{"compound": "hexagonal Mg3In", "space_group": "No. 194", "method": "DFT (LDA)", "shear modulus μ [GPa]": 13, "elastic modulus (E) [GPa]": 34.7}
{"compound": "K2TiSi3O9", "space_group": "R3", "method": "DFT-r2SCAN", "shear modulus μ [GPa]": 43, "elastic modulus (E) [GPa]": 101}
{"compound": "monoclinic Ca2Ag3Au2", "space_group": "No. 12", "method": "DFT-r2SCAN", "shear modulus μ [GPa]": 20.8, "elastic modulus (E) [GPa]": 56.4, "lateral contraction ratio ν": 0.36, "mass density [g/cc]": 8.69, "bulk modulus B [GPa]": 65.9, "elastic anisotropy (universal index)": 2.0}
{"compound": "monoclinic Ga2AlCrS6", "space_group": "No. 15", "method": "DFT-r2SCAN", "shear modulus μ [GPa]": 47.1, "elastic modulus (E) [GPa]": 119, "lateral contraction ratio ν": 0.27, "mass density [g/cc]": 3.61, "bulk modulus B [GPa]": 84.4, "elastic anisotropy (universal index)": 0.43}